Ba2Ca2BiSbS (I4mm), (112) surface, ending in half a plane of Ca over Ba and Bi, from the bulk band edges / r2SCAN+rVV10 / surface IP 2.80 eV
celestine (strontium sulfate), (100) face, terminated by O over Sr, from the bulk band edges / hybrid DFT (HSE06) / surface IP 7.12 eV
lutetium copper oxide (LuCu2O4) (#88), (211) face, terminated by O over LuO2, from the bulk band edges / DFT (r2SCAN) / surface IP 5.45 eV
sodium lithium zinc selenide (NaLiZnSe2) (#12), (110) face, thickness t = 7.6 Å / HISS / surface IP 6.20 eV
MgBeO2 (Pna21), (110) surface, ending in O over Be, O and Mg, from the bulk band edges / hybrid DFT (HSE06) / surface IP 7.39 eV
Sc2SnO5 (C2/c), (20-1) surface / DFT (r2SCAN) / surface IP 6.33 eV
silver cadmium aluminum sulfide (AgCd2AlS4) (#121), (101) face / DFT (r2SCAN) / surface IP 6.02 eV
Sr2P4O12·6H2O(010) surface (#2), terminated by 2 H over H and O, from the bulk band edges / DFT (r2SCAN) / surface IP 7.12 eV
Ag2HgGeSe4(100) surface (#121), thickness t = 11.8 Å / r2SCAN+D3(BJ) / surface IP 6.10 eV
calcium gallium oxide (Ca2Ga2O5) (#46), (010) face, terminated by a half-occupied layer of O over O, from the bulk band edges / DFT (r2SCAN) / surface IP 6.52 eV
CaCuSb (P63/mmc), (11-20) surface, 6.6 Å film / DFT (PBEsol) / surface IP 4.17 eV
Ba2SeS (R-3m), (10-14) surface, ending in Ba2SeS over Ba2SeS, from the bulk band edges / r2SCAN+rVV10 / surface IP 4.58 eV